First-principles data

With DFT (r2SCAN), we obtain for InPt2La2 (P4/mbm) a hull distance of 10 meV per atom, a cohesive energy of the solid of 5.49 eV per atom, a DOS at E_F of 0.64 per eV per atom, an unrenormalised electronic heat capacity coefficient of 7.55 mJ/(mol K²), a density of 10.49 g/cc and a ΔE_f with SOC of -1.126 eV per atom.
Calculations on AlPt5Y (P4/mmm) with DFT (r2SCAN) yield a hull distance of 65 meV per atom, a cohesive energy of the solid of 6.09 eV per atom, a DOS at E_F of 0.53 per eV per atom, an unrenormalised electronic heat capacity coefficient of 8.82 mJ/(mol K²), a density of 15.37 g/cc and a ΔE_f with SOC of -0.877 eV per atom.
With PBEsol+DMFT, we obtain for Co3RuMo2 (R-3m) a coefficient of the T-linear term in the electronic heat capacity of 41.730 mJ/(mol K²).
With DFT (r2SCAN), we obtain for Ga3Ag2Ca (C2/m) a hull distance of 115 meV per atom, a cohesive energy of the solid of 2.95 eV per atom, a DOS at E_F of 0.33 per eV per atom, an unrenormalised electronic heat capacity coefficient of 4.74 mJ/(mol K²) and a density of 6.63 g/cc.
Calculations on melt-quenched amorphous Ge43Se57 with r²SCAN+rVV10 (remark: a learned potential made the glass) yield a phonon entropy S_ph (T = 300 K) of 4.83 k_B per atom and an E_ZPE of 26.7 meV per atom.
With r²SCAN+rVV10, we obtain for melt-quenched amorphous 37La2O3·63HfO2 (remark: a learned potential made the glass) a phonon entropy S_ph (T = 300 K) of 2.87 k_B per atom and an E_ZPE of 57.2 meV per atom.
With PBEsol+DMFT, we obtain for InTi3 (Fm-3m) a coefficient of the T-linear term in the electronic heat capacity of 44.80 mJ/(mol K²).
With DFT (r2SCAN), we obtain for Au3Yb5 (I4/mcm) a hull distance of 0.0 meV per atom, a cohesive energy of the solid of 3.34 eV per atom, a DOS at E_F of 0.88 per eV per atom, an unrenormalised electronic heat capacity coefficient of 16.64 mJ/(mol K²), a density of 11.67 g/cc and a ΔE_f with SOC of -0.826 eV per atom.
Calculations on CdPb2S3 (P-3m1) (temperature: 600) with self-consistent phonons (a learned potential corrected by r²SCAN, on DFT's structure as the potential relaxed it when warm) yield a static ω_min in the supercell (SCPH, r2SCAN-corrected ML potential, T = 600 K) of 25 cm⁻¹, a lowest cell-doubling ω_static (SCPH, 600 K, r2SCAN-corrected MLP) of 25 cm⁻¹, a static ω(Γ) of the lowest optical branch at T = 600 K (SCPH, ML potential corrected to r2SCAN) of 42 cm⁻¹, a degree of anharmonicity at 600 K (SCPH, machine-learned potential corrected to r2SCAN) of 0.48, a F_vib(600 K, SCPH, r2SCAN-corrected MLIP) of -214.8 meV per atom and a vibrational entropy at 600 K by SCPH in a potential corrected to r2SCAN of 355.2 J/(mol K).
Calculations on WSi3 (Pmma) with PET-MAD, harmonic, at constant volume, on a structure that the potential relaxed and DFT didn't yield a harmonic heat capacity at 298 K by a learned potential of 83.2 J/(mol K).
Calculations on InAu3Ba2Sb4 (P-4m2) with r²SCAN+rVV10 yield a hull distance of 64 meV per atom, a cohesive energy of the solid of 3.60 eV per atom, a DOS at E_F of 0.28 per eV per atom, an unrenormalised electronic heat capacity coefficient of 6.6 mJ/(mol K²), a density of 8.84 g/cc and a ΔE_f with SOC of -0.630 eV per atom.
With DFT (r2SCAN), we obtain for Sm4N2S3 (C2/m) a constant-volume heat capacity at 50 K of 53.1 J/(mol K), a constant-volume heat capacity at 100 K of 116.1 J/(mol K), a constant-volume heat capacity at 200 K of 174.6 J/(mol K), a constant-volume heat capacity at 298 K of 197.1 J/(mol K), a constant-volume heat capacity at 600 K of 216.9 J/(mol K) and a constant-volume heat capacity at 1000 K of 221.4 J/(mol K).